DFT results

Task: estimate the r²SCAN+rVV10 result for amorphous Ta53Si21Al13Ti13 oxide (remark: a learned potential made the glass).
Answer: vibrational entropy (300 K) 2.16 k_B per atom and zero-point energy (ZPE) 81.0 meV atom⁻¹

Task: estimate the r²SCAN+rVV10 result for non-crystalline ZnO–In2O3–Ga2O3 (60.1 mol% ZnO, 23.1 mol% In2O3, 16.8 mol% Ga2O3) (remark: a learned potential made the glass).
Answer: vibrational entropy (300 K) 2.67 k_B per atom and zero-point energy (ZPE) 61.6 meV atom⁻¹

Q: What does r²SCAN+rVV10 give for amorphous Si72Ca28 oxynitride with 32% N (remark: a learned potential made the glass)?
A: The vibrational entropy (300 K) is 1.76 k_B per atom and the zero-point energy (ZPE) is 96.1 meV atom⁻¹.

Q: What does r²SCAN+rVV10 give for amorphous Al71Si15Ca14 oxide (remark: a learned potential made the glass)?
A: The vibrational entropy (300 K) is 1.73 k_B per atom and the zero-point energy (ZPE) is 90.0 meV atom⁻¹.